Calculated properties

1. CuGa<sub>5</sub>S<sub>8</sub> [C2]: r²SCAN centre of gravity of the occupied S 3p states with respect to the top of the valence band -3.59 eV
2. NbV<sub>5</sub>Ga<sub>2</sub> [Pbam]: r²SCAN magnetisation μ<sub>0M</sub> 0.058 T, electron spin polarisation at ε<sub>F</sub> 16 %
3. ZrFeAl [Imma]: r²SCAN volume-normalised absorption cross-section of a small spherical particle in water over 400–700 nm 16 μm²/μm³, volume-normalised absorption cross-section of a small spherical particle in water over 700–1350 nm 5.1 μm²/μm³
4. Rh(SO<sub>4</sub>)F [P-1]: r²SCAN specific heat at constant volume at 298 K 0.522 J/g·K
5. Y<sub>2</sub>Rh<sub>3</sub>Zn [P6<sub>3</sub>/mmc]: r²SCAN resistivity × MFP, worst axis 14.5 ×10⁻¹⁶ Ω m²
6. NiSnTeO<sub>6</sub> [P-31c]: r2SCAN+U B/G 1.86, P-wave velocity V<sub>P</sub> 7.09 km s⁻¹, speed of sound (transverse waves) 3.97 km s⁻¹, mean acoustic wave velocity 4.41 km s⁻¹, θ<sub>Debye</sub> 591 K, minimum lattice thermal conductivity κ<sub>min</sub> 1.7 W m-1 K-1
7. ordered Sr<sub>0.5</sub>Ca<sub>0.5</sub>Se<sub>0.5</sub>S<sub>0.5</sub> [R3m]: r2SCAN+rVV10 shifted to the HSE06 gap direct absorption onset at α = 1 μm⁻¹ 3.85 eV, theoretical energy difference ΔE (absorption onset minus band gap) 0.75 eV, direct absorption onset at α = 10 μm⁻¹ 3.99 eV, 589 nm absorption coefficient due to k-conserving transitions 0.00 per μm, ideal solar conversion efficiency of a 0.5 micron thick PV cell without phonon-assisted absorption 0.1 %
8. W2RhPt [Pmm2]: r²SCAN average Bader volume of W 13.7 Å3, average Bader volume of Rh 15.2 Å3, average Bader volume of Pt 17.0 Å3